First-principles data

With rVV10, we obtain for WZrS2Te2 (space group P3m1) a cell volume (Z = 1) of 147.1 Å³.

Calculations on KBiHf₂O₆ (space group No. 38) with PET-OMAD-S (machine-learned potential) yield a unit cell volume (Z = 2) of 279.0 Å³ and a volume per atom of 13.95 Å³.

With SevenNet-0 (machine-learned potential), we obtain for CsTiTeSe (space group No. 9) a conventional cell volume of 645.5 Å³ and a number of atoms in the cell of 16.

Calculations on Sc3InO6 (space group R3) with MACE-MPA-0 (machine-learned potential) yield a unit cell volume (hexagonal axes) of 369.3 Å³ and a number of formula units Z of 3.

With SevenNet-0+D3(BJ) (machine-learned potential), we obtain for CuAg₃In₄S₈ (space group No. 6) a volume of the unit cell (Z = 1) of 374.7 Å³.

Calculations on CsLiSnBr₆ (space group No. 149) with r²SCAN+D3(BJ) yield a volume of the conventional unit cell of 333.7 Å³, a number of formula units Z of 1 and a volume per atom of 37.07 Å³.

Calculations on Sm16Zn7GaSb32 (space group I-42m) with r²SCAN+rVV10 yield a unit-cell volume (Z = 2) of 2996 Å³.

Calculations on half-Heusler ScNiSb with r²SCAN yield a conventional cell volume of 224.5 Å³ and a number of formula units Z of 4.